Compound	Symmetry	Case	Method	Magnetic ions' share of the states at the poorer edge of the gap by DMFT, taken as 0 if there is no gap or a wide band sets it [%]
MnNb2O6	Pbcn	-	r2SCAN+DMFT at 600 K	2
NiO4Os	No. 65	u: 10.4, j: 0.3, double counting: following, bands: pbesol, kelvin: 600	PBEsol+DMFT at 600 K with U = 10.4 eV and J = 0.3 eV	0.00
trinickel boride	No. 62	-	r2SCAN+DMFT at 600 K with a fixed double counting	0.00
Ga3KMn	No. 221	-	PBEsol+DMFT at 600 K with a fixed double counting	0.00